First-principles data

When Co (hexagonal, P63/mmc) is measured, the heat capacity is 24.8 J/(mol K) (293 K). According to PBEsol, quasi-harmonic to first order, at constant pressure, with the electrons' part, if any, face-centered cubic cobalt (Co) has an isobaric heat capacity Cp at 300 K (PBEsol) of 24.2 J/(mol K).
According to r2SCAN meta-GGA, Fe₅₅Co₃₄B₁₁ amorphous alloy (remark: a learned potential made the glass) has a vibrational entropy (300 K) of 3.26 k_B per atom and a zero-point energy of 43.3 meV per atom.